First-principles data

As4 Ga2 Si1 Zn1 in I-42m / HSE06 with spin–orbit coupling / thermoelectric power of the undoped crystal at 900 K -395 μV/K
Ag3 Hg2 In3 Te8 in P-4 / r2SCAN with spin–orbit coupling (remark: The undoped crystal's own electrons and holes change the coefficient by 10 μV/K or more up to 10¹⁸ per cm³ at 300 K, up to 10¹⁹ at 600 K and up to 10¹⁹ at 900 K, and the second set's often at heavier doping and lower temperature too. Those values, of which some even have their sign reversed, hang on the gap, and on giving electrons and holes the same relaxation time. r2SCAN usually makes a gap too narrow. HSE06 gives these bands a gap of 0.48 eV) / S_a (undoped, 300 K) -160 μV/K / S_a (undoped, 600 K) -102 μV/K / S_a (undoped, 900 K) -87 μV/K / intrinsic c-axis thermopower at 600 K -101 μV/K / intrinsic c-axis thermopower at 900 K -89 μV/K
CuInSnS4 in Imma / r2SCAN with spin–orbit coupling (remark: The undoped crystal's own electrons and holes change the coefficient by 10 μV/K or more up to 10¹⁸ per cm³ at 600 K and up to 10¹⁹ at 900 K, and the second set's often at heavier doping and lower temperature too. Those values, of which some even have their sign reversed, hang on the gap, and on giving electrons and holes the same relaxation time. r2SCAN usually makes a gap too narrow. HSE06 gives these bands a gap of 1.32 eV) / thermoelectric power of the undoped crystal at 600 K -307 μV/K / thermoelectric power of the undoped crystal at 900 K -252 μV/K
Se4 Sn1 Te1 in P2/m / r2SCAN with spin–orbit coupling (remark: The undoped crystal's own electrons and holes change the coefficient by 10 μV/K or more up to 10²⁰ per cm³ at 300 K, up to 10²⁰ at 600 K and up to 10²¹ at 900 K, and the second set's often at heavier doping and lower temperature too. Those values hang on the overlap, and on giving electrons and holes the same relaxation time. r2SCAN can close a real gap. HSE06 gives these bands a gap of 0.22 eV) / undoped Seebeck coefficient along the third-best conducting direction at 300 K 25 μV/K / undoped Seebeck coefficient along the third-best conducting direction at 600 K 32 μV/K / undoped Seebeck coefficient along the third-best conducting direction at 900 K 16 μV/K
Cd1 S1 Se1 Zn1 in P3m1 / r2SCAN with spin–orbit coupling / thermoelectric power of the undoped crystal at 900 K -704 μV/K
P3 Sb1 Sr6 in P2_1/m / HSE06 with spin–orbit coupling / thermoelectric power of the undoped crystal at 900 K 46 μV/K
Au1 La1 Mg1 P2 in P3m1 / HSE06 with spin–orbit coupling / thermoelectric power of the undoped crystal at 600 K 26 μV/K / thermoelectric power of the undoped crystal at 900 K 36 μV/K
Ag3 Se3 Y1 in R-3 / HSE06 with spin–orbit coupling / thermoelectric power of the undoped crystal at 900 K -534 μV/K